1. Ca2FeIr3Ga4 (P-4m2): r2SCAN with spin–orbit coupling Fe orbital magnetic moment (spin quantization axis along c) 0.093 μ_B, m_orb(Fe) for M ∥ a 0.083 μ_B
2. Ni₂VGe (P4/mmm, No. 123): r2SCAN with spin–orbit coupling Ni orbital magnetic moment (spin quantization axis along c) 0.036 μ_B, m_orb(Ni) for M ∥ a 0.024 μ_B
3. WCrIr₆ (P6̄m2, No. 187): r2SCAN with spin–orbit coupling Cr orbital magnetic moment (spin quantization axis along c) 0.092 μ_B, m_orb(Cr) for M ∥ a 0.115 μ_B
4. Mn₂VSe₆ (C2/m, No. 12): r2SCAN with spin–orbit coupling m_orb(V) for M ∥ b -0.028 μ_B
5. Cr(BF₄)₂ (C2/m, No. 12): r2SCAN with spin–orbit coupling m_orb(Cr) for M ∥ b -0.036 μ_B, orbital moment μ_L of Cr with magnetisation parallel to [2 0 3̄] -0.025 μ_B
6. Co₂HfIn (Fm3̄m, No. 225): r2SCAN with spin–orbit coupling Co orbital magnetic moment (spin quantization axis along c) 0.065 μ_B, m_orb(Co) for M ∥ a 0.065 μ_B
7. Fe₂RuIr₉ (P4/mmm, No. 123): r2SCAN with spin–orbit coupling m_orb(Fe) for M ∥ a 0.073 μ_B, Fe orbital magnetic moment (spin quantization axis along c) 0.085 μ_B
8. Hf₂Co₂Al (Immm, No. 71): r2SCAN with spin–orbit coupling m_orb(Co) for M ∥ a 0.025 μ_B